* V13Pd3 intermetallic in Amm2: r²SCAN states at the Fermi level 0.82 per eV per atom